Calculated properties

We ran DFT-r2SCAN on Ti2In2O7 [C2/m, monoclinic] and found that its volume of the unit cell (Z = 2) is 301.2 Å³.
When In2CuAgS4 [I-42m, tetragonal] is calculated with N12, the conventional cell volume (Z = 2) is 356.1 Å³.
We ran DFT-PBEsol on Hg4Zn2STe5 [P3m1, trigonal] and found that its unit cell volume is 367.6 Å³ and its number of atoms in the cell is 12.
When V3Mg4LiO12 [I-42d, tetragonal] is calculated with DFT-HSE06, the cell volume V is 886.4 Å³, the number of formula units Z is 4 and the volume per atom is 11.08 Å³.
We ran DFT-r2SCAN on Al2IrRhNi2Ti2 [P-4m2, tetragonal] and found that its unit-cell volume is 107.8 Å³, its number of formula units Z is 1 and its volume per atom is 13.47 Å³.
When Ga2PBi [I-42d, tetragonal] is calculated with DFT-r2SCAN, the volume of the conventional unit cell is 405.2 Å³ and the number of formula units Z is 4.
When TiRh4In2Ga [P4/mmm] is calculated with DFT-PBEsol, the unit cell volume (8 atoms) is 120.6 Å³ and the volume per atom is 15.08 Å³.
We ran DFT-r2SCAN on InZnAg6 [P4/mmm, tetragonal] and found that its volume of the conventional unit cell (Z = 1) is 139.4 Å³ and its volume per atom is 17.43 Å³.
We ran DFT-PBEsol on GaInSbAs [Cc, monoclinic] and found that its cell volume is 451.2 Å³ and its number of formula units Z is 4.
When CaAg4P2 [Cmmm] is calculated with r2SCAN+D3(BJ)-ATM, the cell volume (Z = 2) is 253.3 Å³ and the volume per atom is 18.09 Å³.
We ran DFT-r2SCAN on InCuRhNb [F-43m, cubic] and found that its cell volume is 252.5 Å³ and its number of atoms in the cell is 16.
We ran DFT-r2SCAN on Ag8Hg4Ge3VO16 [Cm, monoclinic] and found that its unit cell volume (64 atoms) is 977.9 Å³.
When V4TiZrSi12 [P2, monoclinic] is calculated with DFT-r2SCAN, the conventional cell volume (18 atoms) is 242.0 Å³.
We ran r2SCAN+rVV10 on NaTaTe2 [Cm] and found that its volume of the conventional unit cell is 620.2 Å³, its number of formula units Z is 6 and its volume per atom is 25.84 Å³.
When Ga2Li2Te3S [C2, monoclinic] is calculated with DFT-r2SCAN, the conventional cell volume is 435.5 Å³ and the number of atoms in the cell is 16.
We ran DFT-r2SCAN on titanium monotelluride (TiTe) [I4_1md, tetragonal] and found that its volume of the unit cell (Z = 4) is 170.0 Å³.